Simulation summary

Q: What does r2SCAN, harmonic give for PrGaO3 (praseodymium orthogallate) [Pnma]?
A: The r2SCAN ratio of the top to the bottom of the first phonon gap (1 if gapless) is 1.03, the zero-point energy (r2SCAN) is 60.5 meV/atom and the r2SCAN vibrational entropy at 298 K is 103.0 J/(mol K).